Simulation summary

PET-OMat-S (machine-learned potential) gives CoPdFe2 in P3m1 a cell volume V of 50.37 Å³, a number of formula units Z of 1 and a volume per atom of 12.59 Å³.

r²SCAN+rVV10 gives Bi4Ag4Ba3 in Immm a cell volume V of 652.7 Å³, a number of atoms in the cell of 22 and a volume per atom of 29.67 Å³.

r²SCAN+rVV10 predicts that TiNiTe4 in P-3m1 has a cell volume V of 151.3 Å³ and a number of atoms in the cell of 6.

DFT (PBEsol) predicts that Au2GeSb in Pmmn has a cell volume V (8 atoms) of 169.8 Å³.

DFT (PBEsol) gives Rh2SrSi2 in I4/mmm a cell volume V of 173.9 Å³ and a number of formula units Z of 2.

DFT (PBEsol) predicts that SnSiO4 in I-4m2 has a cell volume V of 134.5 Å³, a number of formula units Z of 2 and a volume per atom of 11.21 Å³.

DFT (r2SCAN) gives Sr2YSbO6 in Fm-3m a cell volume V of 573.2 Å³ and a number of atoms in the cell of 40.

DFT (r2SCAN) predicts that CdZnHgMgTe4 in Cm has a cell volume V of 531.8 Å³, a number of formula units Z of 2 and a volume per atom of 33.24 Å³.

TM gives SnIn2Cu2Sb in R3m a cell volume V (hexagonal axes, 18 atoms) of 378.0 Å³.

MACE-MPA-0 (machine-learned potential) predicts that CuSnCd2O4 in Pmm2 has a cell volume V of 122.3 Å³ and a number of formula units Z of 1.

MACE-MPA-0 (machine-learned potential) gives MnCo2Ni2 in C2/m a cell volume V (10 atoms) of 113.2 Å³.

DFT (r2SCAN) predicts that AlRb3Cs3F8 in R-3m has a cell volume V (hexagonal axes, Z = 3) of 1099 Å³ and a volume per atom of 24.42 Å³.

DFT (r2SCAN) gives Ta4AlS8 in P63/mmc a cell volume V of 464.6 Å³ and a number of formula units Z of 2.

MACE-MPA-0 (machine-learned potential) gives CdO in P42/mnm a cell volume V of 143.0 Å³, a number of atoms in the cell of 8 and a volume per atom of 17.88 Å³.

r²SCAN+rVV10 gives Ba2ZrTiS6 in I4 a cell volume V of 469.8 Å³ and a number of atoms in the cell of 20.

HSE12 gives Sn2SrGe2 in P-3m1 a cell volume V of 139.8 Å³ and a number of atoms in the cell of 5.

DFT (LDA) gives cubic Ir2CuS4 a cell volume V (Z = 8) of 922.5 Å³.

DFT (r2SCAN) gives Au2Fe2La3 in C2/m (remark: doubtful: a missing or small moment may come from starting with too little spin, or none) a cell volume V of 333.1 Å³, a number of formula units Z of 2 and a volume per atom of 23.79 Å³.

DFT (r2SCAN) predicts that NbK5O4Cl2 in Amm2 has a cell volume V of 555.1 Å³ and a number of formula units Z of 2.

DFT (r2SCAN) gives chalcopyrite CuAlS2 in I-42d a cell volume V (16 atoms) of 293.9 Å³ and a volume per atom of 18.37 Å³.

DFT (PBE) gives ScLuAl2O6 in I-42m a cell volume V of 194.6 Å³ and a number of formula units Z of 2.

hybrid DFT (HSE06) predicts that NbBiPb2O6 in C2/m has a cell volume V (Z = 2) of 299.1 Å³ and a volume per atom of 14.96 Å³.

hybrid DFT (HSE06) predicts that ZnAg2SiO4 in I-4 has a cell volume V (16 atoms) of 209.4 Å³ and a volume per atom of 13.09 Å³.

PET-OMAD-S (machine-learned potential) predicts that CuKC2 in P4/mmm has a cell volume V (Z = 1) of 87.49 Å³.